First-principles data

Compound & Symmetry & Method & net spin moment [μB/atom] \\
\hline
CuS2C2O6F6 & P-1, triclinic & r2SCAN meta-GGA & 0.06 \\